First-principles data

Formula	Space group	System	Method	Remark	Result
Co2NiZn8	Immm	-	DFT (r2SCAN)	-	net magnetic moment μ 0.0 μ_B/atom
V2FeRu3	P4/mmm	-	DFT (r2SCAN)	-	average QTAIM atomic volume of V 9.1 Å³; average QTAIM atomic volume of Fe 10.6 Å³; average QTAIM atomic volume of Ru 17.1 Å³
1L ZrNCl contacted by IrO2(110)	-	-	r2SCAN+rVV10	-	unrelaxed work of adhesion 0.348 J/m²; interlayer distance 2.31 Å; WF of the contact 5.99 eV; change in vacuum level upon adsorption of the 2D material -0.225 eV
Ni3(SeO3)3·H2O	P-1	-	r2SCAN+U	-	mh* (6° from c*) 12 m₀; hole effective mass at 18° from the normal to the ac plane 43 m₀
tetragonal SrMgSb2	I4/mmm	-	r2SCAN+rVV10	-	unscreened Drude plasma energy 3.64 eV; smallest principal Drude plasma energy ħω_p 0.24 eV; lowest plasmon energy 12.83 eV; αs (opaque sample) 54 %; luminous transmittance of a 10 nm thick film 67 %; hyperbolic bandwidth 1.39 eV
amorphous Al63P30Si7 oxide	-	-	r2SCAN+rVV10	a learned potential made the glass; this method failed its lab check; its conductivities tend to be low	Allen–Feldman (AF) thermal conductivity at T = 300 K 1.03 W/m-K; thermal diffusivity a (T = 300 K) 0.476 mm²/s
BaSn2O3	Pca21	-	r2SCAN+rVV10	-	energy above hull (E_hull) 140 meV per atom; cohesive energy Ec 4.94 eV per atom; density 5.97 g/cm^3; energy of formation including the spin-orbit interaction -1.986 eV per atom
alpha-elemental tin	-	-	DFT (r2SCAN)	-	N(E) within ~0.4 eV of EF 0.054 states/eV per atom; highest Γ-point phonon frequency of the simulation cell 188.5 cm-1
Ag5As	Cm	-	DFT (r2SCAN)	-	Ag 4d PDOS per atom integrated over occupied states 9.9; occupied Ag 4d band center relative to the Fermi level -4.87 eV; As 4s PDOS per atom integrated over occupied states 1.9; occupied As 4s band center relative to the Fermi level -10.73 eV; As 4p PDOS per atom integrated over occupied states 3.8; occupied As 4p band center relative to the Fermi level -3.58 eV
tetragonal SrAl4Sb2O12	I4/m	-	DFT (r2SCAN)	-	absolute value of the nuclear quadrupole coupling constant of aluminum 2.76 MHz; highest zero-field quadrupole resonance frequency of the Al nuclei 0.819 MHz; electric field gradient (EFG) Vzz at antimony nuclei 5.14 ×10²¹ V/m²; electric field gradient asymmetry η at the antimony nucleus 0.03; absolute value of the nuclear quadrupole coupling constant of antimony 67.5 MHz; highest zero-field quadrupole resonance frequency of the Sb nuclei 20.2 MHz
rhombohedral ordered Sn0.4Ge0.2Si0.4	R-3m	+1.6% biaxial strain in the (0001) plane	DFT-PBEsol	-	N(E) within ~0.2 eV of EF 0.131 states/eV per atom; E_strained − E_unstrained 4.972 meV per atom; mean biaxial stress (tension positive) 1.847 GPa
hexagonal AuNbS2	P-6m2	-	hybrid DFT (HSE06)	-	calculated electronic band gap 0.1 eV
KAlTe2	I4/mcm	(110) surface, ending in half a plane of K over Te	r2SCAN+rVV10	-	out-of-plane displacement of outer potassium atoms (positive away from the slab centre) -0.34 Å
orthorhombic nickel(II) tellurite	Pnma	-	r2SCAN+U	-	elastic shear modulus 66.2 GPa; E-modulus 166 GPa; Poisson's ratio σ 0.26; density 6.63 g/cm^3; K 114 GPa; universal anisotropy index A^U 0.19
chalcopyrite magnesium silicon arsenide	-	-	Boltzmann equation in r2SCAN	-	off-diagonal share of the lattice thermal conductivity at 300 K from r2SCAN Boltzmann transport 0.60 %; max-to-min anisotropy ratio of the phonon thermal conductivity at 300 K from r²SCAN BTE calculations 1.02; lattice thermal conductivity along the least conductive direction at 300 K (BTE, r2SCAN) 20.94 W/m-K; average phonon broadening relative to mode frequency at 300 K from the BTE with the r2SCAN functional 0.53 %; κl,avg at T = 300 K (r²SCAN) 21.08 W/m-K
monoclinic W2MoS4Te2	Cm	-	DFT (LDA)	doubtful: it includes the strain energy of another functional's geometry	formation energy from the elements -0.7 eV per atom
rhombohedral Y2MnRu3	R-3m	recoil-free γ-ray resonance absorption by ruthenium-99	DFT (r2SCAN)	-	isomer shift at Ru nuclei with respect to a metallic Ru absorber 0.12 mm/s; Ru quadrupole coupling constant -0.23 mm/s; electric field gradient (EFG) Vzz at ruthenium nuclei -3.03 ×10²¹ V/m²; electric field gradient asymmetry η at the ruthenium nucleus 0.16
orthorhombic Ni14RhPt	Amm2	-	DFT (r2SCAN)	-	mean atomic volume 11 Å3/atom
rhombohedral SrPdNiZn	R3m	-	hybrid DFT (HSE06)	-	N(E) within ~0.2 eV of EF 0.404 states/eV per atom; mean Fermi speed 6.442 10⁵ m/s
CuNi2TeO6	P1	at 300 K	r2SCAN+U	-	100 × F_cubic/F_harmonic at classical thermal displacements 15; four-phonon scattering as a percentage of all scattering of heat-carrying phonons 6; percentage of lattice thermal conductivity from wave-like tunnelling 3
monoclinic LiMg2ScS4	P2/m	-	DFT (r2SCAN)	-	mean atomic volume 18 Å3/atom
monoclinic K3NaRu2O8	C2/c	-	DFT (r2SCAN)	-	energy above hull (E_hull) 21 meV per atom; cohesive energy Ec 4.26 eV per atom; density 3.38 g/cm^3
rhombohedral W3Fe	R-3m	-	hybrid DFT (HSE06)	-	calculated electronic band gap 0.0 eV
cubic InTi4S8	F-43m	-	hybrid DFT (HSE06)	-	largest unsigned sphere-projected magnetic moment among titanium sites 0.61 μB
hexagonal Nb2V3Ni	P63/mmc	-	DFT (r2SCAN)	-	electric field gradient (EFG) Vzz at niobium nuclei -2.47 ×10²¹ V/m²; electric field gradient asymmetry η at the niobium nucleus 0.00; absolute value of the nuclear quadrupole coupling constant of niobium 19.1 MHz; highest zero-field quadrupole resonance frequency of the Nb nuclei 3.19 MHz; electric field gradient (EFG) Vzz at vanadium nuclei -2.75 ×10²¹ V/m²; electric field gradient asymmetry η at the vanadium nucleus 0.51
Ca3Ni7Ag2	R-3m	-	DFT (r2SCAN)	-	net magnetic moment μ 0.2 μ_B/atom
monoclinic Cs4Sb2O5	Cm	-	r2SCAN+rVV10	-	Psp 4.3 μC/cm²; upper-bound estimate of the polarization reversal barrier Eb 3.7 meV per atom; polar well depth ΔE per atom (upper bound) 3.7 meV per atom; upper bound on the ideal switching field 8.0 MV/cm; total-energy difference E(nonpolar reference) − E(polar) 3.7 meV per atom
cubic ZnMo2O4	Fd-3m	-	hybrid DFT (HSE06)	-	high-frequency relative permittivity 5.52; index of refraction 2.35; n_max − n_min 0.000; R (below Eg) 0.162; electronic dipole polarizability 12.1 Å³ per formula unit
Cs2NaErF6	Fm-3m	-	DFT (r2SCAN)	-	n-type DOS effective mass 0.46 m₀; CB effective density of states at 300 K 7.7e+18 per cm³; energy separation between the two lowest conduction bands 0.95 eV
tetragonal NiPd4Al5	P4/mmm	-	LAK	-	calculated electronic band gap 0.0 eV
YGaN2	P-4m2	-	PET-OMAD-S (machine-learned potential)	-	softest optical mode frequency at q = 0 (negative if unstable) 161.0 cm-1
orthorhombic LiH2F3	Pnma	-	r2SCAN+rVV10	-	lithium phonon band centre 353 cm-1; hydrogen phonon band centre 1502 cm-1; fluorine phonon band centre 279 cm-1